{"formula": "SnLi5", "sg": "P6/mmm, No. 191", "xc": "PBE", "volume per atom [A^3/atom]": 18.1}